At the HSEsol level, Cs2 P2 Sn1 (Ibam, no. 72) shows a theoretical bandgap energy of 2.06 eV.

At the r2SCAN level, Ca3 N6 Pu2 Zr1 (C2/m, no. 12) shows an absolute local spin moment on Pu including SOC of 3.49 μB and a net spin moment μ<sub>S</sub> from a spin-orbit calculation of 7.70 μB per formula unit.